- monoclinic CsPu$_3$F$_{10}$ (space group #12): r2SCAN+U unit cell volume (56 atoms) 912.2 Å³
- tetragonal LaAu$_2$ZnGa (space group #119): TM unit cell volume (Z = 2) 205.7 Å³
- cubic barium fluoride (space group #225): DFT-HSE06 unit cell volume 239.2 Å³, number of atoms in the cell 12
- InGaAl2O6 (space group Cm): DFT-PBEsol unit cell volume 216.9 Å³, number of formula units Z 2
- tetragonal STO: optB88-vdW unit cell volume (20 atoms) 242.4 Å³
- rhombohedral Cd$_2$Zn$_3$O$_5$ (space group #160): MACE-MPA-0 (machine-learned potential) unit cell volume (hexagonal axes) 423.8 Å³, number of formula units Z 3, volume per atom 14.13 Å³
- monoclinic ScInGa$_2$Al$_3$N$_7$ (space group #8): DFT-r2SCAN unit cell volume 333.5 Å³, number of atoms in the cell 28
- triclinic NaAg$_7$Ga$_8$Se$_8$S$_8$ (space group #1): r2SCANh unit cell volume (Z = 1) 743.7 Å³
- Cs4Na2Li2Te3Se (space group Fmm2): PET-OMat-S+D3(BJ) (machine-learned potential) unit cell volume 1688 Å³, number of formula units Z 4, volume per atom 35.16 Å³
- monoclinic Li$_2$HgGeS$_2$Se$_2$ (space group #5): MS-PBEl unit cell volume 374.8 Å³, number of formula units Z 2, volume per atom 23.43 Å³
- HfZr2Ta3N6 (space group P-62m): DFT-PBE unit cell volume 135.6 Å³, number of formula units Z 1
- cubic CoNiAs (space group #216): MACE-MPA-0 (machine-learned potential) unit cell volume 159.5 Å³, number of formula units Z 4